amorphous ITZO (In:Zn:Sn = 55:24:21); r²SCAN+rVV10 (remark: a learned potential made the glass); high-frequency dielectric constant: 4.47; static dielectric constant ε_0: 16.7
amorphous In36Sn34Si30 oxide; r²SCAN+rVV10 (remark: a learned potential made the glass); high-frequency dielectric constant: 3.56; static dielectric constant ε_0: 11.2
amorphous silicon-arsenic-antimony-selenium (12 at.% Si, 17 at.% As, 27 at.% Sb and 44 at.% Se); r²SCAN+rVV10 (remark: a learned potential made the glass); high-frequency dielectric constant: 9.78; static dielectric constant ε_0: 16.2
amorphous Si0.822N0.178:H (27 at.% H, 1.966 g/cm3); r²SCAN+rVV10 (remark: a learned potential made the glass); high-frequency dielectric constant: 8.97; static dielectric constant ε_0: 11.0
amorphous Zn42Ge25In17Al16 oxide; r²SCAN+rVV10 (remark: a learned potential made the glass); high-frequency dielectric constant: 3.61; static dielectric constant ε_0: 12.2
amorphous Hf28.2Sc12.1O29.8N29.8; r²SCAN+rVV10 (remark: a learned potential made the glass); high-frequency dielectric constant: 5.96; static dielectric constant ε_0: 24.7
amorphous gallium-germanium-arsenic-tellurium (30 at.% Ga, 14 at.% Ge, 6 at.% As and 50 at.% Te); r²SCAN+rVV10 (remark: a learned potential made the glass); high-frequency dielectric constant: 13.6; static dielectric constant ε_0: 20.3
amorphous Ge30Se36Te34; r²SCAN+rVV10 (remark: a learned potential made the glass); high-frequency dielectric constant: 10.4; static dielectric constant ε_0: 16.9
amorphous B-doped SiO2 (16 cation % B); r²SCAN+rVV10 (remark: a learned potential made the glass); high-frequency dielectric constant: 2.11; static dielectric constant ε_0: 3.68
amorphous Al50Si50 oxynitride with 7% N; r²SCAN+rVV10 (remark: a learned potential made the glass); high-frequency dielectric constant: 2.59; static dielectric constant ε_0: 6.54
amorphous As50Se34Te16; r²SCAN+rVV10 (remark: a learned potential made the glass); high-frequency dielectric constant: 10.8; static dielectric constant ε_0: 15.1
amorphous Hf/Si-doped Al2O3 (7 cation % Hf and 7 cation % Si); r²SCAN+rVV10 (remark: a learned potential made the glass); high-frequency dielectric constant: 2.91; static dielectric constant ε_0: 9.45